Calculated properties

Y2Au3Zn (R-3m) / N12 / conventional cell volume (hexagonal axes): 361.6 Å³ / number of atoms in the cell: 18
Nb2NPO (P2/m) / DFT (PBEsol) / conventional cell volume: 86.58 Å³ / number of formula units Z: 1